{"compound": "In₃Zn₃Pt₂PdZr₃", "space_group": "Imm2, #44", "system": "at 10 GPa", "method": "r²SCAN", "longest distance from Zn to its first shell of neighbours [Å]": 3.285, "change in volume [%]": -6.173}